Computed values

With r2SCAN+rVV10, we obtain for Fm-3m lithium telluride (111) on P63/mmc tungsten diselenide (0001) a work of separation of 0.302 J/m², a shortest distance across of 2.90 Å and an interface dipole of -0.164 eV.

With DFT (LDA), we obtain for magnesium silicide (Fm-3m) (under 1.5 GPa) a lowest optical phonon at the zone centre (negative if imaginary) of 272.9 cm⁻¹.

Calculations on electron carriers in Co2TaScSb2 (Pmn21) with HSE06 + spin-orbit coupling yield a Seebeck coefficient at 600 K (doping 1e+18 per cm³) of -704 μV/K, a Seebeck coefficient at 600 K (doping 1e+19 per cm³) of -506 μV/K, a Seebeck coefficient at 600 K (doping 1e+20 per cm³) of -312 μV/K and a Seebeck coefficient at 600 K (doping 1e+21 per cm³) of -136 μV/K.

With DFT (r2SCAN), we obtain for Na2PdIn2O6 (C2/m) a mean Bader basin volume (Na) of 8.5 Å³, a mean Bader basin volume (Pd) of 11.2 Å³, a mean Bader basin volume (In) of 12.1 Å³ and a mean Bader basin volume (O) of 15.1 Å³.

With hybrid DFT (HSE06), we obtain for C4H8O2 (P-1) a calculated band gap of 7.02 eV.

Calculations on Cd_{Al} in AlGaS2Se (Cm) (substituted fraction x = 1/6) with DFT (r2SCAN) yield a calculated widest gap near the Fermi level of 2.124 eV and a calculated gap between filled and empty levels of 0.000 eV.

With DFT (PBEsol), we obtain for Al2Ir3Sc (P4/mmm) a resistivity at 300 K of 8.5 μΩ cm.

Calculations on neutral Sr_{i} in NiIrSr2 (R3m) (28-atom simulation cell, with respect to the elemental phases) with r2SCAN+rVV10 (remark: doubtful: it includes the strain energy of another functional's geometry) yield a formation energy of 1.77 eV.

Calculations on Ga2PN (P4/mmm) ((001) biaxial strain, ε = +2.4%) with DFT (PBEsol) yield a lowest optical phonon at the zone centre (negative if imaginary) of -258.0 cm⁻¹.

With PET-OMat-S (machine-learned potential), we obtain for Rh2FeTi3 (P4/mmm) (with the lattice vectors of Zr3FeRh2) a lowest optical phonon at the zone centre (negative if imaginary) of 55.08 cm⁻¹.

Calculations on valence-band holes in AuBaAs (P63/mmc) with r2SCAN + spin-orbit coupling (remark: The undoped crystal's own electrons and holes change the coefficient by 10 μV/K or more up to 10²⁰ per cm³ at 300 K, up to 10²⁰ at 600 K and up to 10²⁰ at 900 K, and the second set's often at heavier doping and lower temperature too. Those values, of which some even have their sign reversed, hang on the overlap, and on giving electrons and holes the same relaxation time. r2SCAN can close a real gap) yield a Seebeck coefficient at 600 K (doping 1e+18 per cm³) of -8 μV/K, a Seebeck coefficient at 600 K (doping 1e+19 per cm³) of -4 μV/K, a Seebeck coefficient at 600 K (doping 1e+20 per cm³) of 18 μV/K and a Seebeck coefficient at 600 K (doping 1e+21 per cm³) of 42 μV/K.

With r2SCAN+rVV10, we obtain for CrPdRb2S4 (Fddd) a volume of 25.7 Å³/atom.

Calculations on electron carriers in InLaTeO6 (P312) with r2SCAN + spin-orbit coupling yield a Seebeck coefficient at 600 K (doping 1e+18 per cm³) of -500 μV/K, a Seebeck coefficient at 600 K (doping 1e+19 per cm³) of -304 μV/K and a Seebeck coefficient at 600 K (doping 1e+20 per cm³) of -130 μV/K.

Calculations on UCeO4 (R-3m) with r2SCAN+U yield an electron effective mass of 3.00 m_e.

With DFT (r2SCAN), we obtain for Bi2Gd3O8 (Cm) (remark: has imaginary modes; without LO-TO splitting) a highest zone-center phonon of 562 cm-1.

Calculations on MoSi2-type Ti2Pd (I4/mmm) with BEEF-vdW yield a lowest optical phonon at the zone centre (negative if imaginary) of 149.9 cm⁻¹.

Calculations on Co12NdB6 (R-3m) with DFT (r2SCAN) yield a mean Bader basin volume (Nd) of 17.6 Å³, a mean Bader basin volume (Co) of 10.3 Å³ and a mean Bader basin volume (B) of 7.8 Å³.

With DFT (PBEsol), we obtain for La2CuIn (Fm-3m) a formation energy of -0.23 eV/atom.

With DFT (r2SCAN), we obtain for the 189Os Mössbauer parameters of Os4Er3Ge13 (Pm-3n) an isomer shift against a source of ¹⁸⁹Ir (Os) of 0.32 mm/s.

With r2SCAN+U+rVV10, we obtain for PaTiCl6 (C2/m) an electron effective mass of 4.30 m_e.

Calculations on Cr2InGaO6 (Pm) with WC (remark: doubtful: it includes the strain energy of another functional's geometry) yield a formation energy of -1.80 eV/atom.

With hybrid DFT (HSE06), we obtain for FeZnGe2O6 (C2/c) a calculated band gap of 1.42 eV.

Calculations on CmIr2 (Fd-3m) with DFT (r2SCAN) yield an absorption of a small sphere in water (400 to 700 nm) of 12 μm²/μm³ and an absorption of a small sphere in water (700 to 1350 nm) of 2.9 μm²/μm³.

With r2SCAN+rVV10 with HSE06 band edges, we obtain for Pnma chrome carbide (001) on top of Fm-3m lanthanum phosphide (100) (remark: this method failed a lab check: a barrier's change between two metals on one substrate) an electron barrier of -0.47 eV and a hole barrier of 0.54 eV.

With DFT (r2SCAN), we obtain for Au3La2Ca (P4/mmm) a colour CIELAB (L*) of 84, a colour CIELAB (a*) of -9, a colour CIELAB (b*) of 25 and a colour CIELAB (C*) of 27.

Calculations on Ag8In2Sn (C2/m) with DFT (r2SCAN) yield a reflectance (450 nm) of 69 %, a reflectance (550 nm) of 73 %, a reflectance (633 nm) of 75 % and a reflectance (650 nm) of 75 %.

With DFT (r2SCAN), we obtain for L12 Rh3Nb a plasma energy of 5.8 eV, a root mean square Fermi speed of 0.61 ×10⁶ m/s, a coupling weighted logarithmic mean phonon energy of 21 meV, a coupling weighted root mean square phonon energy of 22 meV, a lambda times mean square phonon energy of 120 meV² and a phonon energy below which half of lambda lies of 22 meV.

With hybrid DFT (HSE06), we obtain for Hf2ON2 (P1) a calculated least direct gap of 3.19 eV, a calculated band gap with spin-orbit coupling of 3.14 eV and a calculated least direct gap with spin-orbit coupling of 3.19 eV.

With r2SCAN+rVV10, we obtain for Hf5CuSn3 (P63/mcm) a shear modulus of 72 GPa and a Young's modulus of 183 GPa.

Calculations on AlSrGe (P-6m2) with DFT (r2SCAN) yield an interband ε2 (3 eV) of 9.8 and an interband ε2 (5 eV) of 6.2.

With hybrid DFT (HSE06), we obtain for Sr5(AsO4)3(O2) (P63/m) a calculated gap of one spin of 5.77 eV.

Calculations on MnNbSi (Pnma) (double counting: fixed, bands: r2scan, kelvin: 600) with r2SCAN+DMFT at 600 K with a fixed double counting, paramagnetic yield a paramagnet's gap by DMFT of 0.0 eV, a paramagnet's largest lasting local moment along one axis by DMFT of 1.55 μB and a largest instantaneous local moment along one axis by DMFT of 2.38 μB.